Simulation summary

HSE06 hybrid DFT predicts that a neutral H vacancy (site 2 of 2) in Ge1 H2 K3 N1 O3 (P-1) (40-atom supercell) has a calculated widest gap near the Fermi level of 2.739 eV, a calculated gap between filled and empty levels of 2.739 eV, a net spin moment of the cell of 1 μB and a largest spin moment on one atom of 0.292 μB. DD-r2SCANH predicts that Ga4Al4TeSe7 (P3m1) has a calculated widest gap near the Fermi level of 1.811 eV and a calculated gap between filled and empty levels of 1.811 eV. SCAN+rVV10 gives a neutral Li antisite on the Y site in Li2 Sc1 Se4 Y1 (P2/m) (32-atom supercell) a calculated widest gap near the Fermi level of 1.788 eV and a calculated gap between filled and empty levels of 0.000 eV. PBEsol+D3 gives a neutral In-on-Ga antisite (site 3 of 3) in InGa6As7 (I-4m2) (28-atom cell) a calculated widest gap near the Fermi level of 0.346 eV and a calculated gap between filled and empty levels of 0.346 eV. PBEsol0 gives B2 Ba2 O6 Sr1 (R-3m) a calculated widest gap near the Fermi level of 5.807 eV and a calculated gap between filled and empty levels of 5.807 eV. DD-r2SCANH predicts that Mn1 O6 Sn1 Y2 (R3) has a calculated widest gap near the Fermi level of 3.927 eV, a calculated gap between filled and empty levels of 3.927 eV and a largest spin moment on one atom of 4.583 μB. HSE06 hybrid DFT gives a F dopant on an O site (2-fold site) in As2 Hf1 Mn1 O8 (I-4m2) (1 of 24 replaced) (remark: not the ground state) a calculated widest gap near the Fermi level of 1.802 eV, a calculated gap between filled and empty levels of 1.802 eV, a net spin moment of the cell of 16 μB and a largest spin moment on one atom of 4.503 μB. HSE06 hybrid DFT predicts that a Be dopant on a Ge site in Ga2 Ge1 O5 (Pnnm) (1 of 4 replaced) has a calculated widest gap near the Fermi level of 1.839 eV, a calculated gap between filled and empty levels of 1.800 eV, a net spin moment of the cell of 2 μB and a largest spin moment on one atom of 1.021 μB. HSE06 hybrid DFT gives a neutral Sb vacancy (site 2 of 3) in As2 Ga6 P1 Sb3 (Cm) (36-atom supercell) a calculated widest gap near the Fermi level of 0.648 eV and a calculated gap between filled and empty levels of 0.000 eV. vdW-DF3-opt2 gives H4 Mg1 Na2 O8 S2 (P-1) a calculated widest gap near the Fermi level of 5.043 eV and a calculated gap between filled and empty levels of 5.043 eV. MS-B86bl predicts that Li1 Lu1 Ni1 Sn1 (F-43m) has a calculated widest gap near the Fermi level of 0.418 eV and a calculated gap between filled and empty levels of 0.418 eV.